Computed values

With r2SCAN, we obtain for TaIrZn (P-62m) a unscreened plasma energy of free electrons of 3.55 eV, a least unscreened plasma energy over polarisations of 3.01 eV, a lowest plasmon of 15.12 eV, a sunlight absorbed by an opaque piece of 47 %, a daylight through a 10 nm film of 18 % and a width of hyperbolic range of 0.00 eV. Calculations on Hf3Fe2Pd (P4/mmm) with r2SCAN yield a unscreened plasma energy of free electrons of 4.78 eV, a least unscreened plasma energy over polarisations of 4.49 eV, a lowest plasmon of 13.74 eV, a sunlight absorbed by an opaque piece of 45 %, a daylight through a 10 nm film of 26 % and a width of hyperbolic range of 0.00 eV. With r2SCAN, we obtain for Zr6AgC4 (Cmcm) a unscreened plasma energy of free electrons of 2.36 eV, a least unscreened plasma energy over polarisations of 1.63 eV, a lowest plasmon of 16.18 eV, a sunlight absorbed by an opaque piece of 50 %, a daylight through a 10 nm film of 34 % and a width of hyperbolic range of 0.00 eV. Calculations on VCo2Zn (Fm-3m) with r2SCAN yield a unscreened plasma energy of free electrons of 3.44 eV, a lowest plasmon of 15.94 eV, a sunlight absorbed by an opaque piece of 41 %, a daylight through a 10 nm film of 10 % and a mean interband ε2 from 800 to 2500 nm of 26. With r2SCAN, we obtain for Hf4Ni2Ga5 (P2/m) a unscreened plasma energy of free electrons of 3.79 eV, a least unscreened plasma energy over polarisations of 3.02 eV, a lowest plasmon of 16.48 eV, a sunlight absorbed by an opaque piece of 43 %, a daylight through a 10 nm film of 21 % and a width of hyperbolic range of 0.00 eV. Calculations on CaMg6Al (Amm2) with r2SCAN yield a unscreened plasma energy of free electrons of 5.31 eV, a least unscreened plasma energy over polarisations of 5.18 eV, a lowest plasmon of 11.09 eV, a plasmonic quality −ε1/ε2 at 633 nm of 1.5, a sunlight absorbed by an opaque piece of 19 % and a daylight through a 10 nm film of 23 %. With r2SCAN, we obtain for Pd5AgZn4 (P4/mmm) a unscreened plasma energy of free electrons of 6.82 eV, a least unscreened plasma energy over polarisations of 6.26 eV, a plasmonic quality −ε1/ε2 at 633 nm of 0.60, a sunlight absorbed by an opaque piece of 32 %, a daylight through a 10 nm film of 34 % and a width of hyperbolic range of 0.00 eV. With r2SCAN, we obtain for YPd4Ge (Pmma) a unscreened plasma energy of free electrons of 3.41 eV, a least unscreened plasma energy over polarisations of 2.33 eV, a lowest plasmon of 12.36 eV, a plasmonic quality −ε1/ε2 at 633 nm of 0.13, a sunlight absorbed by an opaque piece of 40 % and a daylight through a 10 nm film of 21 %. Calculations on NbCuGa (I4/mmm) with r2SCAN yield a unscreened plasma energy of free electrons of 3.83 eV, a least unscreened plasma energy over polarisations of 3.76 eV, a lowest plasmon of 18.24 eV, a sunlight absorbed by an opaque piece of 47 %, a daylight through a 10 nm film of 24 % and a width of hyperbolic range of 0.00 eV. With r2SCAN, we obtain for Cu3Al (Pm-3n) a unscreened plasma energy of free electrons of 5.83 eV, a lowest plasmon of 17.89 eV, a sunlight absorbed by an opaque piece of 36 %, a daylight through a 10 nm film of 11 % and a mean interband ε2 from 800 to 2500 nm of 26. Calculations on Mg4Pt3Au (R-3m) with r2SCAN yield a unscreened plasma energy of free electrons of 7.56 eV, a lowest plasmon of 14.92 eV, a plasmonic quality −ε1/ε2 at 633 nm of 0.82, a sunlight absorbed by an opaque piece of 21 %, a daylight through a 10 nm film of 28 % and a width of hyperbolic range of 0.00 eV. With r2SCAN, we obtain for BaMgGa (Pnma) a unscreened plasma energy of free electrons of 2.84 eV, a least unscreened plasma energy over polarisations of 2.46 eV, a lowest plasmon of 10.38 eV, a sunlight absorbed by an opaque piece of 46 %, a daylight through a 10 nm film of 26 % and a width of hyperbolic range of 0.00 eV. With r2SCAN, we obtain for La4Ir3 (I-43d) a unscreened plasma energy of free electrons of 2.72 eV, a lowest plasmon of 11.18 eV, a sunlight absorbed by an opaque piece of 45 %, a daylight through a 10 nm film of 20 % and a mean interband ε2 from 800 to 2500 nm of 31. Calculations on YZr (Cmcm) with r2SCAN yield a unscreened plasma energy of free electrons of 3.51 eV, a least unscreened plasma energy over polarisations of 3.20 eV, a lowest plasmon of 14.00 eV, a plasmonic quality −ε1/ε2 at 633 nm of 0.06, a sunlight absorbed by an opaque piece of 41 % and a daylight through a 10 nm film of 17 %. Calculations on Mo4ZnGaC2 (P-6m2) with r2SCAN yield a unscreened plasma energy of free electrons of 4.55 eV, a least unscreened plasma energy over polarisations of 2.37 eV, a lowest plasmon of 20.42 eV, a sunlight absorbed by an opaque piece of 45 %, a daylight through a 10 nm film of 28 % and a width of hyperbolic range of 0.00 eV. Calculations on La3AgZn3 (Imm2) with r2SCAN yield a unscreened plasma energy of free electrons of 3.07 eV, a least unscreened plasma energy over polarisations of 2.44 eV, a lowest plasmon of 11.69 eV, a plasmonic quality −ε1/ε2 at 633 nm of 0.70, a sunlight absorbed by an opaque piece of 33 % and a daylight through a 10 nm film of 30 %.